Computed values

Eu3O5Si (I4/mcm, No. 140) | GGA-PBE | cell volume V: 510.8 Å³ | number of formula units Z: 4